Sc3In3AlN7 in R3m was studied in DFT (PBEsol), where its elastic Debye temperature equals 657.0 K. Holes in the valence band of C10H12CdN4O4 in P-1 was studied in HSE06+SOC (remark: The holes are so heavy that they may hop rather than move in bands, which the calculation assumes), where its highest power factor over relaxation time (300 K) equals 1.2 ×10¹⁰ W/(m K² s), its highest power factor over relaxation time (600 K) equals 0.67 ×10¹⁰ W/(m K² s) and its highest power factor over relaxation time (900 K) equals 0.48 ×10¹⁰ W/(m K² s). Within DFT (r2SCAN), La2Rh3AgGe4 in P-4m2 is found to have a field gradient Vzz (La) of 4.47 ×10²¹ V/m², a field gradient's asymmetry (La) of 0.69, a quadrupole coupling size (La) of 22.3 MHz, a highest NQR line (La) of 4.53 MHz, a field gradient Vzz (Ag) of 4.87 ×10²¹ V/m² and a field gradient's asymmetry (Ag) of 0.00. Within r2SCAN+rVV10, SrTeS3 in Pna21 is found to have an electron mass (along b) of 0.50 m_e, an electron mass (along a) of 0.50 m_e and an electron mass (along c) of 2.0 m_e. When Pd2Si (Fe2P type, P-62m) is measured, the resistivity is 18.9 μΩ cm (single crystal, in the basal plane, 298 K). palladium silicide in P4/nmm was studied in DFT (r2SCAN) (remark: doubtful), where its resistivity from phonons at 300 K (in the basal plane) equals 19.07 μΩ cm. Within DFT (r2SCAN), YHfRh in Pnma is found to have an energy of formation of -0.7 eV/atom. Ti2ON2 in P1 was studied in r2SCAN shifted to the HSE06 gap, where its theoretical onset above band gap equals 0.56 eV, its onset of direct absorption at 10 per μm equals 3.03 eV, its direct absorption at 589 nm equals 0.0099 per μm and its efficiency of an ideal solar cell 0.5 μm thick by direct absorption equals 10.5 %. Within EAM (force field), PtCu2Al in P4/mmm (remark: doubtful: it relaxed to a cell whose proportions differ from the given one's by over 8%) is found to have a bulk modulus of 126 GPa. Within DFT (r2SCAN), Sc4Pd2CuAl in R-3m is found to have a mean Bader charge (Sc) of 1.52 e, a mean Bader charge (Pd) of -1.93 e, a mean Bader charge (Cu) of -1.38 e and a mean Bader charge (Al) of -0.83 e. Within DFT (r2SCAN), VCrB3 in Cmcm is found to have an elastic constant (C11) of 431 GPa, an elastic constant (C12) of 123 GPa, an elastic constant (C13) of 111 GPa, an elastic constant (C22) of 628 GPa, an elastic constant (C23) of 106 GPa and an elastic constant (C33) of 631 GPa. Sr2BiI in R-3m was studied in DFT (r2SCAN), where its elastic Debye temperature equals 155.2 K. Within PBE0, a Sn–S defect pair (SnHf–SO) in monoclinic hafnium oxide (remark: a level of S_O–Sn_Hf may be missing) is found to have a transition level above valence band (+4/+2) of 1.94 eV, a transition level above valence band (+2/0) of 2.18 eV and a transition level above valence band (0/-2) of 4.99 eV.